First-principles data

SrRhCu2 [R-3m] | r2SCAN | ħω_p (intraband, unscreened) 4.37 eV | minimum principal-axis bare plasma energy ħω_p,min 2.88 eV | energy of the lowest plasmon mode 6.76 eV | LSPR quality factor −ε′/ε″ (λ = 633 nm) 0.00 | solar absorptivity of the opaque material 47 % | visible transmittance T_vis at a film thickness of 10 nm 29 %
tetragonal Sc2Al2Ge2C [I4/mmm] | r2SCAN | L* value 77 | a* value 0.00 | b* coordinate in CIELAB colour space 4 | CIELAB chroma C* 4
Ta7Pb2C6 [P-3m1] | r2SCAN | E_f -0.54 eV atom⁻¹
rhombohedral MgMn3Br8 [R-3m] | r2SCAN+U+rVV10 | average manganese spin moment with its induced spin polarisation included 5 μB
hexagonal ZrTi6Sb6 [P6/mmm] | r2SCAN | occupation n_5p per Sb atom 3.6 | occupied Sb 5p band center relative to the Fermi level -3.85 eV
monoclinic Sr2HgPBi [P21/m] | LDA | E_f -0.89 eV atom⁻¹
trigonal Y3ScC2Se2 (11-20) surface [P3m1], 7.3 Å thick film | HSE06 | nearest-neighbor distance averaged over all atoms 2.378 Å | slab thickness between the outermost nuclei 6.231 Å | minimum atomic pair distance r_min 2.098 Å
tetragonal Co4Rh [I4/m] | r2SCAN | interband part of Im ε(ω) at a photon energy of 3 eV 18 | interband part of Im ε(ω) at a photon energy of 5 eV 5.3
monoclinic K3AmO4 [P2/c] | r2SCAN | occupation n_3p per K atom 5.9 | VBM-referenced center of mass of the occupied K 3p partial DOS -12.96 eV | occupation n_6d per Am atom 1.5 | VBM-referenced center of mass of the occupied Am 6d partial DOS -2.95 eV | occupation n_5f per Am atom 5.8 | VBM-referenced center of mass of the occupied Am 5f partial DOS -1.37 eV
trigonal Ba3MnTi2O9 [P-3m1] | r2SCAN+U | Vzz(Mn) 0.04 ×10²¹ V/m² | electric field gradient asymmetry η at the manganese nucleus 0.64 | magnitude of e²qQ/h at the Mn site 0.321 MHz | highest Mn NQR frequency 0.090 MHz | Vzz(Ti) -0.04 ×10²¹ V/m² | electric field gradient asymmetry η at the titanium nucleus 0.04
Cd4Se3Te [Pm] | HSE06 | E_f -0.71 eV atom⁻¹
tetragonal TaNbIr6 [P4/mmm] | r2SCAN | K0 346 GPa
HfTa2N [I4/mmm] | r2SCAN | E_f -0.92 eV atom⁻¹
tetragonal Cu4TiTe4 [I-42m], T = 600 K | r2SCAN | phonon thermal conductivity 1.8 W/(m·K) | isotope-pure lattice thermal conductivity (LTC) 1.8 W/(m·K) | lattice thermal conductivity κL for 100 nm grains 1.2 W/(m·K) | phonon thermal diffusivity Dph 1.0 mm²/s | ρc_v 1.72 MJ/(m³ K) | anharmonic phonon linewidth as a percentage of phonon frequency (weighted by heat capacity) 5.8
rhombohedral RbBe2CrF8 [R-3] | r2SCAN+U | separation of the two highest valence bands in the VBM spin channel 0.07 eV | E_VBM − E_VBM(opposite spin) 1.23 eV
rhombohedral LaYS2 [R3m] | r2SCAN | L* value 67 | a* value 16 | b* coordinate in CIELAB colour space 21 | CIELAB chroma C* 26
orthorhombic Y3Sc3In2 [Pmmm] | r2SCAN | stiffness coefficient c11 90.2 GPa | stiffness coefficient c12 28.8 GPa | stiffness coefficient c13 35.7 GPa | stiffness coefficient c22 97.5 GPa | stiffness coefficient c23 41.5 GPa | stiffness coefficient c33 97.8 GPa
delta-Cr | r2SCAN | K0 275 GPa; vs measured: Cr (Im-3m): bulk modulus = 160 GPa (298 K)
orthorhombic BaV2O6 [C222], v_O defect, 8l Wyckoff site, x = 0.17, y = 0.0, z = 0.7, chemical potential limit most favouring the defect | r2SCAN with HSE06 band edges (remark: further charges may be stable) | E_f(q = +2, EF = E_VBM) -4.72 eV | E_f(q = +1, EF = E_VBM) -1.79 eV
Rb3W2Cl9 [P63/mmc] | r2SCAN+U+rVV10 and HSE06 | vibrational frequency with the highest IR intensity 309 cm^-1 | intensity of the strongest IR band 363 km/mol | IR intensity summed over all modes 1108 km/mol | wavenumber of the highest-lying longitudinal polar phonon 329 cm^-1
RbLiUSe3 [Cmcm] | r2SCAN+rVV10 | electron effective mass me* along the c direction 3.4 m0 | electron effective mass along a 10 m0
monoclinic CdSnAsSb [Cc] | r2SCAN | frequency of the lowest Γ-point optical mode (negative values denote imaginary frequencies) 39.05 cm^-1
orthorhombic Ca3YLu2Ir6 [Cmmm] | vdW-DF-cx | calculated Eg 0.00 eV
57Bi2O3·43La2O3 glass | r2SCAN+rVV10 (remark: a learned potential made the glass) | volumetric mass density 7.177 g/cm³ | Young's modulus 48.632 GPa | mean number of nearest neighbours around a cation 5.354 | average bond distance 2.347 Å | E_form -2.308 eV atom⁻¹
monoclinic HfPd [P21/m] | r2SCAN+SOC | DOS within ~0.4 eV of EF 0.597 states/eV per atom
monoclinic Ca2Al2SiO7 [P21] | r2SCAN | most intense Raman peak 611 cm^-1 | percent area of the most intense Raman band 27 | Raman efficiency dS/dΩ of the most intense line 21 ×10⁻⁹ per cm per sr | total Raman scattering efficiency S 79 ×10⁻⁹ per cm per sr | mean optical dielectric constant 2.83
Ba2La2CoTe2O12 [R-3] | MACE-MPA-0 (machine-learned potential) | Hill shear modulus 37.70 GPa | Young's modulus (Voigt–Reuss–Hill average) 98.49 GPa | elastic stiffness coefficient c11 176.8 GPa | elastic stiffness coefficient c12 79.31 GPa | elastic stiffness coefficient c13 41.20 GPa | elastic stiffness coefficient c33 115.9 GPa
monoclinic NaY2RuO6 [P21/c] | r2SCAN | first-neighbor distance r(Ru–O) 1.94 Å | first-neighbor distance r(Na–O) 2.22 Å | first-neighbor distance r(Y–O) 2.23 Å
monoclinic TaB3 [C2/m] | PBEsol | K0 252 GPa
orthorhombic ScRh4Si2 (410) surface [Pnma] | r2SCAN | r²SCAN adsorption energy E_ads of molecularly adsorbed N2 -1.01 eV
CdSb-type ZnAs, Ge_As defect, Δμ at the growth limit of lowest defect ΔHf | r2SCAN with HSE06 band edges | E_f(q = 0, EF = E_VBM) 1.11 eV | E_f(q = -1, EF = E_VBM) 1.11 eV
tetragonal USbBi [P4/nmm] | BEEF-vdW | DOS within ~0.4 eV of EF 1.917 states/eV per atom | largest single-site spin moment (m_max) 2.233 μB